| compound | symmetry | functional | result |
|---|---|---|---|
| Rb2Ti(BO3)2 | R-3m | r²SCAN | in-plane electron effective mass m*_ab 1.3 mₑ; conduction-band effective mass along c 4.9 mₑ |
| triclinic BaAg2TiSe3S | P1 | r²SCAN+rVV10 | electron mass 21° off the [011] direction 0.78 mₑ; electron mass 7° off the [1−11] direction 2.2 mₑ; electron effective mass at 25° from the normal to the bc plane 3.3 mₑ |
| orthorhombic magnesium manganese oxide MgMn2O4 | Imma | r²SCAN+U | electron mass parallel to the b-axis 1.0 mₑ; electron mass parallel to the a-axis 1.4 mₑ; conduction-band effective mass along c 3.2 mₑ |
| triclinic C6H16Cu2N2O12 | P-1 | r²SCAN+rVV10 | effective mass of electrons in the [10−1] direction 15 mₑ |
| monoclinic silver platinum sulfide AgPt2S4 | P2/m | r²SCAN | electron mass parallel to the b-axis 0.27 mₑ; electron mass 11° off the [101] direction 0.29 mₑ; electron mass 6° off the [10−1] direction 0.52 mₑ |
| PdZr2S4 | Cm | r²SCAN | electron effective mass at 2° from the normal to the bc plane 0.70 mₑ; electron mass parallel to the b-axis 0.86 mₑ; electron effective mass at 2° from the c axis 1.3 mₑ |
| rhombohedral potassium plutonium tungsten oxide K2PuW3O12 | R-3m | r²SCAN | in-plane electron effective mass m*_ab 2.6 mₑ; conduction-band effective mass along c 1.1 mₑ |
| rhombohedral sodium titanium chloride Na2TiCl6 | R-3 | r²SCAN+rVV10 | in-plane electron effective mass m*_ab 7.3 mₑ; conduction-band effective mass along c 15 mₑ |
| triclinic SrV3(BO3)4 | P1 | r²SCAN+U | electron mass 3° off the [1−10] direction 17 mₑ; electron mass 12° off the [11−1] direction 20 mₑ; effective mass of electrons in the [111] direction 41 mₑ |
| hexagonal LiLa3SiS7 | P63 | r²SCAN | in-plane electron effective mass m*_ab 1.6 mₑ; conduction-band effective mass along c 0.66 mₑ |
| trigonal La6NiGe2S14 | P3 | r²SCAN | in-plane electron effective mass m*_ab 14 mₑ; conduction-band effective mass along c 4.5 mₑ |
| tetragonal Li4SBr2 | P4122 | r²SCAN | in-plane electron effective mass m*_ab 0.43 mₑ; conduction-band effective mass along c 0.42 mₑ |
| hexagonal SrCdOSe | P63mc | r²SCAN | in-plane electron effective mass m*_ab 0.21 mₑ; conduction-band effective mass along c 0.27 mₑ |
| Ag2AlSbTe4 | I-4 | r²SCAN+rVV10 | in-plane electron effective mass m*_ab 0.87 mₑ; conduction-band effective mass along c 1.1 mₑ |
| monoclinic rubidium promethium thulium selenide Rb3Pm2TmSe6 | C2/m | r²SCAN+rVV10 | electron mass parallel to the b-axis 0.47 mₑ; electron mass parallel to the a-axis 0.47 mₑ; m_e* (⊥ ab) 0.70 mₑ |
| rhombohedral C2H3O3PPb | R-3 | r²SCAN+rVV10 | in-plane electron effective mass m*_ab 9.5 mₑ; conduction-band effective mass along c 8.8 mₑ |
| V4OF11 | P1 | r²SCAN+U | effective electron mass at 2° to the a direction 3.4 mₑ; electron effective mass m* along a direction tilted 4° from the reciprocal axis b* 32 mₑ |
| monoclinic LiSr2SiO4F | P21/m | r²SCAN | electron mass parallel to the b-axis 0.45 mₑ; electron effective mass at 3° from the normal to the bc plane 0.50 mₑ; electron effective mass at 3° from the c axis 0.54 mₑ |
| C10H10N5O6V | P-1 | r²SCAN+rVV10 | effective electron mass at 3° to the a direction 7.0 mₑ; electron effective mass at 16° from the c axis 16 mₑ; electron effective mass m* along a direction tilted 15° from the reciprocal axis b* 18 mₑ |
| rhombohedral Sn3As2Te2S4 | R-3m | r²SCAN+rVV10 | in-plane electron effective mass m*_ab 0.25 mₑ; conduction-band effective mass along c 0.14 mₑ |
| monoclinic potassium cobalt iridium selenide KCoIrSe3 | P21/m | r²SCAN | effective mass of electrons in the [101] direction 3.1 mₑ; electron mass parallel to the b-axis 23 mₑ |
| rhombohedral Na2TlSbBr6 | R3 | r²SCAN+rVV10 | in-plane electron effective mass m*_ab 1.7 mₑ; conduction-band effective mass along c 1.5 mₑ |
| hexagonal FrScPo2 | P63/mmc | r²SCAN+rVV10 | in-plane electron effective mass m*_ab 0.57 mₑ; conduction-band effective mass along c 0.79 mₑ |
| triclinic MgCr3(SO4)6 | P1 | r²SCAN+U | electron mass 11° off the [101] direction 16 mₑ; electron mass 17° off the [11−1] direction 39 mₑ |